DFT results

1. hexagonal LiPd [#187]: PBE density of states within about 0.2 eV of the Fermi level 0.320 states/eV per atom, mean Fermi velocity 7.379 10⁵ m/s
2. Ac4Pd11Cu [I4/mmm]: r2SCAN density 11.33 g/cm³, energy above competing phases 57 meV/atom, cohesive energy 4.63 eV/atom, states at Fermi level 0.20 per eV per atom
3. vysotskite (PdS) [#84]: r2SCAN energy of formation -0.5 eV per atom [experiment: formation enthalpy -75 kJ/mol]
4. orthorhombic K3Pd2AuH7 [#47], compare: mixture: BEEF-vdW formation energy in BEEF-vdW -0.154 eV per atom, spread of the formation energy over BEEF-vdW's ensemble 0.107 eV per atom, spread of the energy above the mixture of its competing phases 43 meV per atom, share of the ensemble in which it lies below the mixture of its competing phases 7 %